Cu₂CaS₂ in P-3m1, no. 164 by r2SCAN+rVV10 => magnetic moment per formula unit 0.00 μB